Compound, Symmetry, Theory, Result
NaCu2ThCl8, P-1, r²SCAN+rVV10 shifted to the HSE06 gap, refractive index n (λ → ∞) 2.02; high-frequency dielectric constant ε_∞ 4.08; real part of the complex refractive index at 589 nm 1.78; optical anisotropy Δn in the long-wavelength limit 0.514; 589 nm birefringence 0.228; direct absorption edge (α = 1 μm⁻¹) 1.05 eV
ZnCuRb2F6, #139, r²SCAN shifted to the HSE06 gap, refractive index n (λ → ∞) 1.51; high-frequency dielectric constant ε_∞ 2.29; real part of the complex refractive index at 589 nm 1.53; optical anisotropy Δn in the long-wavelength limit 0.043; 589 nm birefringence 0.049; V_d 63
Cu2LiRb3F9, #164, r²SCAN shifted to the HSE06 gap, refractive index n (λ → ∞) 2.33; high-frequency dielectric constant ε_∞ 5.45; optical anisotropy Δn in the long-wavelength limit 1.419; 589 nm birefringence 1.917; direct absorption edge (α = 1 μm⁻¹) 1.08 eV
BaCaGaF7, P2/c, r²SCAN shifted to the HSE06 gap, refractive index n (λ → ∞) 1.49; high-frequency dielectric constant ε_∞ 2.23; real part of the complex refractive index at 589 nm 1.50; optical anisotropy Δn in the long-wavelength limit 0.010; 589 nm birefringence 0.011; V_d 100
VNpRbBr6, #163, r²SCAN+U+rVV10 shifted to the HSE06 gap, refractive index n (λ → ∞) 1.73; high-frequency dielectric constant ε_∞ 3.00; real part of the complex refractive index at 589 nm 1.76; optical anisotropy Δn in the long-wavelength limit 0.046; 589 nm birefringence 0.053; V_d 35
Sn2FeBaF8, #2, r²SCAN+U shifted to the HSE06 gap, refractive index n (λ → ∞) 1.73; high-frequency dielectric constant ε_∞ 3.00; real part of the complex refractive index at 589 nm 1.77; optical anisotropy Δn in the long-wavelength limit 0.058; 589 nm birefringence 0.076; V_d 24
V2ScO6, #8, r²SCAN+U shifted to the HSE06 gap, refractive index n (λ → ∞) 2.30; high-frequency dielectric constant ε_∞ 5.30; real part of the complex refractive index at 589 nm 2.47; optical anisotropy Δn in the long-wavelength limit 0.214; 589 nm birefringence 0.370; direct absorption edge (α = 1 μm⁻¹) 2.39 eV
SrAu(SeO3)2, C2/c, r²SCAN shifted to the HSE06 gap, refractive index n (λ → ∞) 1.94; high-frequency dielectric constant ε_∞ 3.77; real part of the complex refractive index at 589 nm 2.13; optical anisotropy Δn in the long-wavelength limit 0.330; 589 nm birefringence 0.736; direct absorption edge (α = 1 μm⁻¹) 2.37 eV
HgAgNaCl4, #74, r²SCAN+rVV10 shifted to the HSE06 gap, refractive index n (λ → ∞) 1.98; high-frequency dielectric constant ε_∞ 3.92; real part of the complex refractive index at 589 nm 2.07; optical anisotropy Δn in the long-wavelength limit 0.183; 589 nm birefringence 0.229; direct absorption edge (α = 1 μm⁻¹) 2.74 eV
As2O2Cl6, #14, r²SCAN+rVV10 shifted to the HSE06 gap, refractive index n (λ → ∞) 1.83; high-frequency dielectric constant ε_∞ 3.36; real part of the complex refractive index at 589 nm 1.87; optical anisotropy Δn in the long-wavelength limit 0.058; 589 nm birefringence 0.068; V_d 28
YHo2Li3Te6, #12, r²SCAN+rVV10 shifted to the HSE06 gap, refractive index n (λ → ∞) 2.76; high-frequency dielectric constant ε_∞ 7.59; real part of the complex refractive index at 589 nm 3.12; optical anisotropy Δn in the long-wavelength limit 0.129; 589 nm birefringence 0.251; direct absorption edge (α = 1 μm⁻¹) 2.83 eV
SrAgVO4, P21/m, r²SCAN shifted to the HSE06 gap, refractive index n (λ → ∞) 1.99; high-frequency dielectric constant ε_∞ 3.96; real part of the complex refractive index at 589 nm 2.04; optical anisotropy Δn in the long-wavelength limit 0.058; 589 nm birefringence 0.066; V_d 25
PtSiSb, #14, r²SCAN shifted to the HSE06 gap, refractive index n (λ → ∞) 4.92; high-frequency dielectric constant ε_∞ 24.2; real part of the complex refractive index at 589 nm 4.77; optical anisotropy Δn in the long-wavelength limit 0.465; 589 nm birefringence 0.650; direct absorption edge (α = 1 μm⁻¹) 0.81 eV
TaPb2TlO6, #12, r²SCAN shifted to the HSE06 gap, refractive index n (λ → ∞) 2.42; high-frequency dielectric constant ε_∞ 5.86; real part of the complex refractive index at 589 nm 2.53; optical anisotropy Δn in the long-wavelength limit 0.070; 589 nm birefringence 0.087; direct absorption edge (α = 1 μm⁻¹) 2.87 eV
AlZnKF6, #62, r²SCAN shifted to the HSE06 gap, refractive index n (λ → ∞) 1.41; high-frequency dielectric constant ε_∞ 1.97; real part of the complex refractive index at 589 nm 1.41; optical anisotropy Δn in the long-wavelength limit 0.002; 589 nm birefringence 0.002; V_d 120
KBaUCl6, P-31c, r²SCAN+U shifted to the HSE06 gap, refractive index n (λ → ∞) 1.65; high-frequency dielectric constant ε_∞ 2.71; real part of the complex refractive index at 589 nm 1.68; optical anisotropy Δn in the long-wavelength limit 0.038; 589 nm birefringence 0.042; V_d 22
CaFe2O10As2, #12, r²SCAN+U shifted to the HSE06 gap, refractive index n (λ → ∞) 2.27; high-frequency dielectric constant ε_∞ 5.13; real part of the complex refractive index at 589 nm 2.78; optical anisotropy Δn in the long-wavelength limit 0.437; 589 nm birefringence 0.895; direct absorption edge (α = 1 μm⁻¹) 2.13 eV
Y2BaTe4, #63, r²SCAN+rVV10 shifted to the HSE06 gap, refractive index n (λ → ∞) 2.75; high-frequency dielectric constant ε_∞ 7.57; real part of the complex refractive index at 589 nm 3.10; optical anisotropy Δn in the long-wavelength limit 0.043; 589 nm birefringence 0.069; direct absorption edge (α = 1 μm⁻¹) 1.74 eV
C16H28N10NiO10, #2, r²SCAN+rVV10 shifted to the HSE06 gap, refractive index n (λ → ∞) 1.65; high-frequency dielectric constant ε_∞ 2.71; real part of the complex refractive index at 589 nm 1.67; optical anisotropy Δn in the long-wavelength limit 0.139; 589 nm birefringence 0.149; V_d 44
SnBa2SbAs, #11, r²SCAN+rVV10 shifted to the HSE06 gap, refractive index n (λ → ∞) 3.18; high-frequency dielectric constant ε_∞ 10.1; real part of the complex refractive index at 589 nm 3.84; optical anisotropy Δn in the long-wavelength limit 0.518; 589 nm birefringence 0.371; direct absorption edge (α = 1 μm⁻¹) 1.32 eV
LaSiAs3, #33, r²SCAN shifted to the HSE06 gap, refractive index n (λ → ∞) 3.51; high-frequency dielectric constant ε_∞ 12.3; real part of the complex refractive index at 589 nm 4.04; optical anisotropy Δn in the long-wavelength limit 0.188; 589 nm birefringence 0.199; direct absorption edge (α = 1 μm⁻¹) 1.20 eV
AcCsSe2, #166, r²SCAN+rVV10 shifted to the HSE06 gap, refractive index n (λ → ∞) 2.15; high-frequency dielectric constant ε_∞ 4.64; real part of the complex refractive index at 589 nm 2.26; optical anisotropy Δn in the long-wavelength limit 0.071; 589 nm birefringence 0.093; V_d 13
YTlK2O4, #10, r²SCAN shifted to the HSE06 gap, refractive index n (λ → ∞) 1.97; high-frequency dielectric constant ε_∞ 3.90; real part of the complex refractive index at 589 nm 2.05; optical anisotropy Δn in the long-wavelength limit 0.121; 589 nm birefringence 0.148; V_d 14
AlGaCaSe4, #125, r²SCAN+rVV10 shifted to the HSE06 gap, refractive index n (λ → ∞) 2.43; high-frequency dielectric constant ε_∞ 5.89; real part of the complex refractive index at 589 nm 2.55; optical anisotropy Δn in the long-wavelength limit 0.149; 589 nm birefringence 0.173; V_d 16
C5H3BrOS, #14, r²SCAN+rVV10 shifted to the HSE06 gap, refractive index n (λ → ∞) 1.92; high-frequency dielectric constant ε_∞ 3.67; real part of the complex refractive index at 589 nm 2.00; optical anisotropy Δn in the long-wavelength limit 0.365; 589 nm birefringence 0.422; V_d 14
MoVO5, #85, r²SCAN+U+rVV10 shifted to the HSE06 gap, refractive index n (λ → ∞) 2.20; high-frequency dielectric constant ε_∞ 4.86; real part of the complex refractive index at 589 nm 2.29; optical anisotropy Δn in the long-wavelength limit 0.075; 589 nm birefringence 0.061; V_d 17
BiAgY4S8, #160, r²SCAN+rVV10 shifted to the HSE06 gap, refractive index n (λ → ∞) 2.48; high-frequency dielectric constant ε_∞ 6.15; real part of the complex refractive index at 589 nm 2.66; optical anisotropy Δn in the long-wavelength limit 0.022; 589 nm birefringence 0.033; V_d 9.9
AlTlI4, #14, r²SCAN+rVV10 shifted to the HSE06 gap, refractive index n (λ → ∞) 2.08; high-frequency dielectric constant ε_∞ 4.34; real part of the complex refractive index at 589 nm 2.17; optical anisotropy Δn in the long-wavelength limit 0.016; 589 nm birefringence 0.020; V_d 18
Cs3CuHf2Te10, P-1, r²SCAN+rVV10 shifted to the HSE06 gap, refractive index n (λ → ∞) 2.93; high-frequency dielectric constant ε_∞ 8.61; real part of the complex refractive index at 589 nm 3.71; optical anisotropy Δn in the long-wavelength limit 0.799; 589 nm birefringence 1.469; direct absorption edge (α = 1 μm⁻¹) 1.82 eV
ordered Cs0.5K0.5Au, #38, r²SCAN shifted to the HSE06 gap + SOC, refractive index n (λ → ∞) 3.28; high-frequency dielectric constant ε_∞ 10.8; real part of the complex refractive index at 589 nm 2.82; optical anisotropy Δn in the long-wavelength limit 1.198; 589 nm birefringence 0.650; direct absorption edge (α = 1 μm⁻¹) 0.40 eV
Mo2WTe4Se2, #156, r²SCAN+rVV10 shifted to the HSE06 gap, refractive index n (λ → ∞) 3.73; high-frequency dielectric constant ε_∞ 13.9; real part of the complex refractive index at 589 nm 4.50; optical anisotropy Δn in the long-wavelength limit 0.822; 589 nm birefringence 1.259; direct absorption edge (α = 1 μm⁻¹) 1.47 eV